Q: What does r2SCAN give for MgZnO₂ [C2/m] (-3% uniaxial deformation along [010], cell otherwise fixed)?
A: The energy relative to the unstrained cell is 9.620 meV/atom and the uniaxial stress, positive in tension is -10.94 GPa.

Q: What does r2SCAN give for Sc2ZrN3 [Immm]?
A: The density is 5.33 g/cm³, the energy above competing phases is -1 meV/atom, the cohesive energy is 6.83 eV/atom and the states at Fermi level is 0.19 per eV per atom.

Q: What does r2SCAN give for TaWTi [Amm2]?
A: The density of states within about 0.2 eV of the Fermi level is 1.068 states/eV per atom, the Drude plasma energy (mean over directions) is 5.390 eV and the resistivity times mean free path, ρλ (mean over directions) is 7.620 10⁻¹⁶ Ω m².

Task: estimate the r2SCAN+rVV10 result for the trigonal Ta₂C(0001)/trigonal MgO₂H₂(0001) interface.
Answer: shortest distance across 2.08 Å and interface dipole 4.48 eV

Task: estimate the r2SCAN result for YHfCo₂ [P4/mmm].
Answer: elastic constant (C11) 214 GPa, elastic constant (C12) 60.5 GPa, elastic constant (C13) 60.0 GPa, elastic constant (C33) 214 GPa, elastic constant (C44) 58.9 GPa and elastic constant (C66) 64.8 GPa

Task: estimate the r2SCAN+rVV10 result for the hexagonal Ta₄AlC₃(0001)/palmierite-type Ba₃P₂O₈(0001) interface (remark: this method failed a lab check: work of separation).
Answer: work of separation 0.38 J/m²

Q: What does r2SCAN+rVV10 give for EuIBr [Pnma]?
A: The energy above hull is 0.0 meV/atom, the cohesive energy is 3.90 eV/atom, the density is 6.22 g/cm³ and the formation energy with spin-orbit coupling is -2.106 eV/atom.

Task: estimate the r2SCAN result for TaPd₅Cu₂ [I4/mmm] (remark: metallic, and in good metals electrons carry most of the heat).
Answer: bulk over shear modulus 2.59, longitudinal sound speed 4.90 km/s, transverse sound speed 2.48 km/s, mean sound speed 2.78 km/s, Debye temperature 341 K and minimum lattice thermal conductivity 0.93 W/(m K)

Q: What does r2SCAN give for the SrAg₂Zn(112̄0) surface [R3m] (6.8 Å thick film) (remark: doubtful: the cells may differ in a second way, such as a distortion that only some of them made, so their differences needn't come from the stated change)?
A: The work function is 2.93 eV.

Q: What does r2SCAN+rVV10 give for C18H13Br2Cl [C2]?
A: The band centre from the valence band top (filled shells, Cl 3p) is -3.33 eV.

Task: estimate the PBEsol result for GaAlB₂P₄ [Pm] (remark: without LO-TO splitting).
Answer: highest zone-center phonon 715 cm⁻¹

Task: estimate the PBEsol result for CaSc₂O₄ [Pnma] (+3.6% [100]/[010] shear strain).
Answer: calculated band gap 3.44 eV

Task: estimate the r2SCAN result for LaGaAl₃ [I4mm].
Answer: mean Bader charge (La) 1.34 e, mean Bader charge (Ga) -1.99 e and mean Bader charge (Al) 0.21 e

Task: estimate the r2SCAN result for the 121Sb Mössbauer spectrum of Ba₃MnSb₂O₉ [P3̄m1].
Answer: isomer shift against InSb (Sb) 6.92 mm/s, quadrupole coupling (Sb) -2.20 mm/s, field gradient Vzz (Sb) 5.02 ×10²¹ V/m² and field gradient's asymmetry (Sb) 0.02

Q: What does r2SCAN give for Ti₆PdN [P1̄] (remark: metallic, and in good metals electrons carry most of the heat)?
A: The bulk over shear modulus is 2.24, the longitudinal sound speed is 6.26 km/s, the transverse sound speed is 3.31 km/s, the mean sound speed is 3.70 km/s, the Debye temperature is 446 K and the minimum lattice thermal conductivity is 1.2 W/(m K).

Task: estimate the HSE06 result for Fr₂CrS₂ [Ibam].
Answer: calculated band gap 2.25 eV

Task: estimate the HSE06 result for P on Se's site in As2Se3 [C2/m] (site 4i at 0.27 0 0.33).
Answer: transition level above valence band (+1/-1) 0.35 eV and transition level below conduction band (+1/-1) 0.65 eV

Q: What does r2SCAN+rVV10 give for the Sc₂TeS₂(011) surface [Immm]?
A: The surface ionization energy is 5.76 eV.

Task: estimate the r2SCAN result for Hf2WAu [P4/mmm].
Answer: states at Fermi level with spin-orbit coupling 0.76 per eV per atom

Q: What does HSE06 give for KCa₂PuO₆ [R3]?
A: The calculated least direct gap is 3.46 eV.

Task: estimate the r2SCAN result for As on the Mo site in A15 Mo₃Al [Pm3̄n] (1/24 substitution).
Answer: substitution energy 1.89 eV

Task: estimate the r2SCAN result for the TiMo₃As₄(101̄) surface [Pm].
Answer: adsorption energy of whole H2O in r2SCAN -1.13 eV

Task: estimate the r2SCAN+rVV10 result for a neutral Te vacancy in In₄GeSb₂Te [I4̄2m] (at the Te-rich extreme).
Answer: change of net moment 0.0 μB

Q: What does r2SCAN+U+rVV10 give for RbCoSeCl₆ [P1]?
A: The magnetic moment is 0.00 μB per atom.